Computed values

Q: What does DFT-r2SCAN give for orthorhombic Mg8Au2Ga in Immm, orthorhombic?
A: The nearest-neighbour bond length d(Mg–Au) is 2.78 angstrom, the nearest-neighbour bond length d(Mg–Ga) is 2.87 angstrom and the closest Mg–Mg contact distance is 2.91 angstrom.

Task: estimate the r2SCAN + spin-orbit coupling result for electrons in Cu2ZrSeS2 in C2/m (remark: The undoped crystal's own electrons and holes change the coefficient by 10 μV/K or more up to 10¹⁸ per cm³ at 600 K and up to 10¹⁹ at 900 K, and the second set's often at heavier doping and lower temperature too. Those values hang on the gap, and on giving electrons and holes the same relaxation time. r2SCAN usually makes a gap too narrow. HSE06 gives these bands a gap of 1.23 eV).
Answer: thermopower S with 1e+18 carriers/cm³ at 900 K -170 uV/K, thermopower S with 1e+19 carriers/cm³ at 900 K -400 uV/K, thermopower S with 1e+20 carriers/cm³ at 900 K -250 uV/K and thermopower S with 1e+21 carriers/cm³ at 900 K -65 uV/K

Task: estimate the DFT-r2SCAN result for rhombohedral Zr2Ru3Sb2 in R3m, rhombohedral.
Answer: energy separation ΔE to the next valence band 0.00 eV

Task: estimate the DFT-r2SCAN result for Mg3Nb6O11 in P-3m1.
Answer: shear modulus 95 GPa and Young's modulus E 246 GPa